CuAlGeS4 [I-4], Ge vacancy, in the growth that favours it most | r2SCAN with HSE06 band edges (remark: further charges may be stable) | charge-state -4 formation energy (EF at the VB maximum) 11.85 eV